Simulation summary

[r²SCAN] MgIn2HfO6 (R3): largest electro-optic tensor element r_ij = 2.49 pm/V, maximum n³r = 20.7 pm/V, largest electro-optic n³r normalised to the permittivity along the field = 1.50 pm/V
[r²SCAN] ordered Ba0.2Sr0.8Mg (P4/mmm): C11 = 26.1 GPa, C12 = 17.0 GPa, C13 = 15.8 GPa, C33 = 26.2 GPa, C44 = 19.3 GPa, C66 = 20.9 GPa